Computed values

When Au2ZnAl2 [P-3m1] is calculated with DFT (r2SCAN), the volume is 17 Å³ per atom.
When rhombohedral Co2Ti3Nb(PO4)6 [R3] is calculated with r²SCAN+U, the energy above hull is 42 meV/atom and the density is 3.43 g/cm³.
When a self-trapped electron in Ca2Mg(PO4)2·2H2O [P-1] is calculated with DFT (r2SCAN) (remark: no self-trapped carrier was found), the trapping energy is 0.00 eV.
We ran hybrid DFT (HSE06) on hexagonal Sc2O3 [P63/mmc] and found that its computed band gap is 4.7 eV. In the lab, Sc2O3 (cubic, Ia-3) shows a band gap of 6.0 eV.
We ran SevenNet-0 (machine-learned potential) on Lu4SnSiS2 [I-4m2] and found that its elastic constant C44 is 6.94 GPa, its Poisson's ratio (Hill average) is 0.368, its longitudinal speed of sound in a polycrystal is 3.753 km/s, its transverse speed of sound in a polycrystal is 1.717 km/s and its elastic Debye temperature is 203.1 K.
We ran DFT (r2SCAN) on orthorhombic Na2Si2S5 [Cmcm] (at 300 K) and found that its cubic forces at classical thermal displacements percent of harmonic is 18, its four phonon percent of heat carrying phonons scattering is 22 and its tunnelling percent of conductivity is 42.
We ran r²SCAN+rVV10 on CaLaBr4 [C2/c] and found that its states at the Fermi level is 0.12 per eV per atom.
When rhombohedral Rb2K2ZnSb2 [R-3m] is calculated with r²SCAN+rVV10, the electron effective mass is 0.26 electron masses.
We ran DFT (r2SCAN) on cubic Na6CoBr8 [Fm-3m] and found that its tensile strain at the peak stress is 20 % and its ideal tensile strength along a cube axis is 2.34 GPa.
When PdPbCl6 [R-3m] is calculated with hybrid DFT (HSE06), the computed smallest direct gap is 1.610 eV.
When C12H12HgI2N2 [P-1] is calculated with r²SCAN with spin–orbit coupling, the r2SCAN gap with the coupling is 2.31 eV.
We ran DFT (r2SCAN) on CsF2 [I4/mmm] and found that its magnetic moment is 0.0 μB per atom.